Computed values

formula, space group, method, result
triclinic C13H32Br2N2O2, "P1, No. 1", r2SCAN+rVV10, hole mass mh at 9° off the b-axis 8.2 m₀
trigonal GaBaRbF6, "P-31c, No. 163", DFT (r2SCAN), "basal-plane hole effective mass 12 m₀; m*h,∥c 3.6 m₀"
monoclinic SmPr2K3Se6, "C2/m, No. 12", r2SCAN+rVV10, "m*h,b 0.55 m₀; a-axis hole effective mass 0.55 m₀; effective mass of holes along c* 2.6 m₀"
DyNbO4, C2/c, DFT (r2SCAN), "m* of holes at 22° from the normal to (001) 1.3 m₀; hole effective mass at 2° from [10−1] 2.2 m₀; m*h,b 7.3 m₀"
YbRu2O6, P-31m, DFT (r2SCAN), "basal-plane hole effective mass 7.2 m₀; m*h,∥c 7.0 m₀"
C15H23AlSi, P-1, r2SCAN+rVV10, hole effective mass at 14° from [1−10] 2.1 m₀; hole effective mass at 9° from [111] 7.0 m₀; hole effective mass at 7° from [11−1] 12 m₀
trigonal Nb3SI3Br3Cl, "P3m1, No. 156", r2SCAN+rVV10, "basal-plane hole effective mass 5.8 m₀; m*h,∥c 10 m₀"
hexagonal Ga3O3N, "P-6, No. 174", DFT (r2SCAN), "m*h,∥c 1.6 m₀"
K4CdBr6, R-3c, r2SCAN+rVV10, "basal-plane hole effective mass 3.9 m₀; m*h,∥c 6.6 m₀"
triclinic AgPdS2O8, "P-1, No. 2", DFT (r2SCAN), hole effective mass at 26° from [01−1] 1.6 m₀; hole effective mass at 5° from [111] 3.1 m₀; hole effective mass mh* at 24° from the (100) normal 5.0 m₀
double perovskite TiMnLa2O6, -, r2SCAN+U, "m*h,∥c 5.5 m₀; m*h,b 11 m₀"
monoclinic C12H7Br2N, "P2_1, No. 4", r2SCAN+rVV10, "mh* (9° from c) 5.8 m₀; m*h,b 9.7 m₀; hole effective mass mh* at 9° from the (100) normal 20 m₀"